ZrPbCs$_2$O$_4$ (Pmmn)
functional: r2SCAN
theoretical energy gap: 3.45 eV

BaZnCO$_3$F$_2$ (P6$_3$/m), electron transport
functional: r²SCAN + SOC
Seebeck coefficient S at T = 600 K and doping concentration 1e+18 cm⁻³: -505 μV/K
Seebeck coefficient S at T = 600 K and doping concentration 1e+19 cm⁻³: -309 μV/K
Seebeck coefficient S at T = 600 K and doping concentration 1e+20 cm⁻³: -134 μV/K
Seebeck coefficient S at T = 600 K and doping concentration 1e+21 cm⁻³: -58 μV/K

ZrNa$_2$Se$_2$S (C2/m)
functional: r²SCAN + SOC
r²SCAN energy gap with spin-orbit interaction: 1.64 eV

FeTaO4 (F222)
functional: HSE06
total magnetic moment per atom: 0.00 μB per atom

Ti$_2$Co$_3$S$_2$ (R-3m), on the lattice of Co3Sn2S2
functional: BLYP
density of states N(E) averaged over approximately E$_F$ ± 0.2 eV: 0.921 states/eV per atom
spin polarization near the Fermi level: 23.18 %
largest single-site spin moment (m$_{max}$): 0.626 Bohr magnetons

WNbTa (C2/m)
functional: r2SCAN
partial DOS of Ta 5d states at E$_F$ per eV and Ta atom: 0.77
partial DOS of Nb 4d states at E$_F$ per eV and Nb atom: 0.76
partial DOS of W 5d states at E$_F$ per eV and W atom: 0.85

Ru$_2$CoSb (Fm-3m), +1% biaxial strain in the (111) plane
functional: PBEsol
total magnetic moment per atom: 0.68 μB per atom

AlGa$_5$P$_4$Sb$_2$ (Pmm2), +1.5% biaxial strain in the (001) plane
functional: r2SCAN
softest optical mode frequency at q = 0 (negative if unstable): 55.28 1/cm

ScMg$_2$SbO$_6$ (R3), electron transport
functional: r²SCAN + SOC
maximum PF/τ at room temperature: 11 ×10¹⁰ W/(m K² s)
maximum PF/τ at 600 K: 27 ×10¹⁰ W/(m K² s)
maximum PF/τ at 900 K: 37 ×10¹⁰ W/(m K² s)

MnRb$_3$Br$_5$ (I4/mcm)
functional: r²SCAN+U+rVV10
energy above the convex hull: 13 meV/atom
ρ$_{calc}$: 3.81 g/cm^3

Sc3InN4 (Pmmm), -1.2% biaxial strain in the (010) plane
functional: r2SCAN
remark: without LO-TO splitting
ω$_{max}$(Γ): 632 1/cm

β-TiNaP$_2$O$_7$
functional: r²SCAN+U
Ti 3d electron count per atom (filled states): 2.0
centroid of the occupied Ti 3d PDOS (E$_{VBM}$ = 0): -3.32 eV
P 3p electron count per atom (filled states): 1.0
centroid of the occupied P 3p PDOS (E$_{VBM}$ = 0): -7.47 eV
O 2p electron count per atom (filled states): 4.9
centroid of the occupied O 2p PDOS (E$_{VBM}$ = 0): -5.20 eV

La2Pd4CuSn3 (P-4m2)
functional: r2SCAN
electronic DOS at the Fermi energy: 0.57 per eV per atom

Ti$_5$Cs$_2$O$_{11}$ (C2/m)
functional: r2SCAN
theoretical energy gap: 3.43 eV

AgLaGeTe$_3$ (P2$_1$/m)
functional: r²SCAN+rVV10 and r²SCAN
valence-band Fröhlich constant: 0.869
stabilisation energy of the hole polaron: 16 meV
h⁺ polaron eff. mass: 0.50 m_0
average LO phonon energy: 18 meV

cubic Mo$_3$Ga(100)/cubic NdSe(100) interface
functional: r²SCAN+rVV10
ideal work of separation: 1.92 J m⁻²
minimum interfacial distance: 2.61 angstrom
work function of Mo$_3$Ga minus that of NdSe: 1.63 eV